DFT results

When C₂₈H₁₈N₆O₁₀Zn₂ (space group P-1) is calculated with r²SCAN+rVV10, the energy above the ground-state hull is 250 meV/atom, the cohesive energy is 5.28 eV/atom and the density is 1.93 g cm⁻³.
We ran r²SCAN on Na5YbTaP4 (space group Cc) and found that its energy above the ground-state hull is 5 meV/atom, its cohesive energy is 3.42 eV/atom, its density is 3.77 g cm⁻³ and its ΔEf with SOC is -0.786 eV/atom.
When Ra2CaTe3 (space group P-3m1) is calculated with r²SCAN+rVV10, the energy above the ground-state hull is 39 meV/atom, the cohesive energy is 4.11 eV/atom, the density is 5.83 g cm⁻³ and the ΔEf with SOC is -1.927 eV/atom.
We ran r²SCAN on Pb2(CN2)Cl2 (space group C2/m) and found that its energy above the ground-state hull is 0.0 meV/atom, its cohesive energy is 4.24 eV/atom, its density is 5.79 g cm⁻³ and its ΔEf with SOC is -0.520 eV/atom.
We ran r²SCAN+rVV10 on K₂PbCu₂Br₆ (space group C2/m) and found that its energy above the ground-state hull is 68 meV/atom, its cohesive energy is 3.09 eV/atom, its density is 4.23 g cm⁻³ and its ΔEf with SOC is -1.050 eV/atom.
When C6H8ClN3O2 (space group P21/c) is calculated with r²SCAN+rVV10, the energy above the ground-state hull is 409 meV/atom, the cohesive energy is 4.46 eV/atom and the density is 1.66 g cm⁻³.
When C₁₃H₁₆N₄O₅ (space group Cc) is calculated with r²SCAN+rVV10, the energy above the ground-state hull is 166 meV/atom, the cohesive energy is 4.86 eV/atom and the density is 1.61 g cm⁻³.
When C₁₄H₁₂Ag₂N₂O₄ (space group C2/c) is calculated with r²SCAN+rVV10, the energy above the ground-state hull is 231 meV/atom, the cohesive energy is 5.02 eV/atom and the density is 2.46 g cm⁻³.
We ran r²SCAN+rVV10 on In₂ZrF₆ (space group C2/m) and found that its energy above the ground-state hull is 68 meV/atom, its cohesive energy is 4.89 eV/atom and its density is 4.41 g cm⁻³.
When Sr₆As₃N (space group P2₁/c) is calculated with r²SCAN+rVV10, the energy above the ground-state hull is 64 meV/atom, the cohesive energy is 3.75 eV/atom and the density is 4.18 g cm⁻³.
When Fr₂PCl₇ (space group Fm-3m) is calculated with r²SCAN+rVV10, the energy above the ground-state hull is 25 meV/atom, the density is 4.16 g cm⁻³ and the ΔEf with SOC is -1.395 eV/atom.
We ran r²SCAN on TlBi2GaO6 (space group R3) and found that its energy above the ground-state hull is 70 meV/atom, its cohesive energy is 3.95 eV/atom, its density is 9.42 g cm⁻³ and its ΔEf with SOC is -1.196 eV/atom.
When CoVS₃ (space group P2₁/m) is calculated with r²SCAN+rVV10, the energy above the ground-state hull is 37 meV/atom, the cohesive energy is 4.69 eV/atom and the density is 4.43 g cm⁻³.
We ran r²SCAN on K₂B₁₂H₁₂ (space group Fm-3) and found that its energy above the ground-state hull is 0.0 meV/atom, its cohesive energy is 4.41 eV/atom and its density is 1.24 g cm⁻³.
We ran r²SCAN+rVV10 on CsSb₄Cl₁₃ (space group I-4) and found that its energy above the ground-state hull is 0.0 meV/atom, its cohesive energy is 2.87 eV/atom, its density is 3.38 g cm⁻³ and its ΔEf with SOC is -1.255 eV/atom.
When Cs₆OTe₂ (space group Fm-3m) is calculated with r²SCAN+rVV10, the energy above the ground-state hull is 0.0 meV/atom, the cohesive energy is 2.70 eV/atom, the density is 4.79 g cm⁻³ and the ΔEf with SOC is -1.302 eV/atom.